1. monoclinic hafnia [P21/c, no. 14], niobium-calcium pair (Nb_Hf–Ca_Hf): HSE06 (remark: shallow levels aren't counted) min. stable charge state -3 e